DFT results

Task: estimate the r2SCAN result for Sc4AsO2 in Cccm.
Answer: mean Sc Bader volume 14.9 Å^3, mean As Bader volume 35.8 Å^3 and mean O Bader volume 13.8 Å^3

Task: estimate the r2SCAN result for La5Mg4Ag in P4/mmm.
Answer: mean La Bader volume 31.3 Å^3, mean Mg Bader volume 29.3 Å^3 and mean Ag Bader volume 33.1 Å^3

Q: What does r2SCAN give for Sr2LaPaO6 in P2_1/c?
A: The mean Sr Bader volume is 17.4 Å^3, the mean La Bader volume is 18.7 Å^3, the mean Pa Bader volume is 15.7 Å^3 and the mean O Bader volume is 16.1 Å^3.

Q: What does r2SCAN give for Ti8Nb2CrSb5 in I422?
A: The mean Ti Bader volume is 12.6 Å^3, the mean Nb Bader volume is 17.8 Å^3, the mean Cr Bader volume is 18.7 Å^3 and the mean Sb Bader volume is 27.6 Å^3.

Q: What does r2SCAN give for Y2Cu3Si in Pmm2?
A: The mean Y Bader volume is 15.4 Å^3, the mean Cu Bader volume is 19.2 Å^3 and the mean Si Bader volume is 21.8 Å^3.

Task: estimate the r2SCAN result for Rb2ZrCl2F4 in C2/m.
Answer: mean Rb Bader volume 27.0 Å^3, mean Zr Bader volume 10.4 Å^3, mean Cl Bader volume 33.8 Å^3 and mean F Bader volume 17.6 Å^3

Task: estimate the r2SCAN result for barium bismuth oxide in Imma.
Answer: mean Ba Bader volume 24.0 Å^3, mean Bi Bader volume 14.5 Å^3 and mean O Bader volume 14.8 Å^3

Q: What does r2SCAN give for Cr5N6 in P6_3/mcm?
A: The mean Cr Bader volume is 7.3 Å^3 and the mean N Bader volume is 9.9 Å^3.

Task: estimate the r2SCAN result for Ca6Si2Bi in Immm.
Answer: mean Ca Bader volume 18.0 Å^3, mean Si Bader volume 39.5 Å^3 and mean Bi Bader volume 62.4 Å^3

Q: What does r2SCAN give for La2NiPd in Amm2?
A: The mean La Bader volume is 23.8 Å^3, the mean Ni Bader volume is 23.0 Å^3 and the mean Pd Bader volume is 26.4 Å^3.

Q: What does r2SCAN give for Ni3Zn2 in Fdd2?
A: The mean Ni Bader volume is 11.7 Å^3 and the mean Zn Bader volume is 11.1 Å^3.

Q: What does r2SCAN give for MnCo4Ga5 in P4/mmm?
A: The mean Mn Bader volume is 12.4 Å^3, the mean Co Bader volume is 12.0 Å^3 and the mean Ga Bader volume is 12.1 Å^3.

Task: estimate the r2SCAN result for K3Ir(CN)6 in Pbcn.
Answer: mean K Bader volume 21.9 Å^3, mean Ir Bader volume 14.5 Å^3, mean C Bader volume 11.5 Å^3 and mean N Bader volume 24.7 Å^3

Task: estimate the r2SCAN result for TiCrFe in Amm2.
Answer: mean Ti Bader volume 10.5 Å^3, mean Cr Bader volume 13.9 Å^3 and mean Fe Bader volume 15.0 Å^3

Task: estimate the r2SCAN+U result for Sc3WO7 in C2221.
Answer: mean Sc Bader volume 8.7 Å^3, mean W Bader volume 9.8 Å^3 and mean O Bader volume 12.9 Å^3

Q: What does r2SCAN give for Mn2Pd3CuIn2 in R3m?
A: The mean Mn Bader volume is 12.1 Å^3, the mean Pd Bader volume is 18.7 Å^3, the mean Cu Bader volume is 14.6 Å^3 and the mean In Bader volume is 16.3 Å^3.

Task: estimate the r2SCAN result for Ca5Zn2Sb in I4/mcm.
Answer: mean Ca Bader volume 17.9 Å^3, mean Zn Bader volume 42.6 Å^3 and mean Sb Bader volume 60.3 Å^3

Task: estimate the r2SCAN result for Ti2Rh2Cu2InAl in P-4m2.
Answer: mean Ti Bader volume 9.9 Å^3, mean Rh Bader volume 21.7 Å^3, mean Cu Bader volume 14.6 Å^3, mean In Bader volume 16.9 Å^3 and mean Al Bader volume 7.0 Å^3

Task: estimate the r2SCAN result for Mg2Pd3In3 in P6_3/mcm.
Answer: mean Mg Bader volume 5.9 Å^3, mean Pd Bader volume 24.7 Å^3 and mean In Bader volume 20.8 Å^3

Task: estimate the r2SCAN result for LaAg2Ga2 in I4/mmm.
Answer: mean La Bader volume 23.4 Å^3, mean Ag Bader volume 21.6 Å^3 and mean Ga Bader volume 19.3 Å^3

Q: What does r2SCAN give for ZnAlBS4 in I-4?
A: The mean Zn Bader volume is 12.9 Å^3, the mean Al Bader volume is 5.3 Å^3, the mean B Bader volume is 3.7 Å^3 and the mean S Bader volume is 27.3 Å^3.

Q: What does r2SCAN+U give for La2CoSnO6 in P2_1/c?
A: The mean La Bader volume is 17.9 Å^3, the mean Co Bader volume is 9.1 Å^3, the mean Sn Bader volume is 9.6 Å^3 and the mean O Bader volume is 12.8 Å^3.

Q: What does r2SCAN give for Ti2CrCu in P4/mmm?
A: The mean Ti Bader volume is 11.3 Å^3, the mean Cr Bader volume is 17.6 Å^3 and the mean Cu Bader volume is 17.8 Å^3.

Q: What does r2SCAN give for orthorhombic lanthanum ultraphosphate?
A: The mean La Bader volume is 18.1 Å^3, the mean P Bader volume is 2.9 Å^3 and the mean O Bader volume is 16.5 Å^3.